DFT results

Na2InGaTe4 (I-4, no. 82), at 8 GPa by HSEsol → calculated band gap 0.88 eV
TlNiS (P2_1/c, no. 14) by HSE06 → calculated band gap 0.35 eV